According to DFT-r2SCAN, ZrScCa2As4 in P2/m, no. 10 has a states at the Fermi level of 0.29 per eV per atom. According to DFT-r2SCAN, PtSc2Ge2 in P4/mbm, no. 127 has a states at the Fermi level of 0.40 per eV per atom. According to DFT-r2SCAN, AlPd6 in R-3m, no. 166 has a states at the Fermi level of 0.82 per eV per atom. At the r2SCAN+U level, Pt4Cu3YO12 in Im-3, no. 204 shows a states at the Fermi level of 0.28 per eV per atom.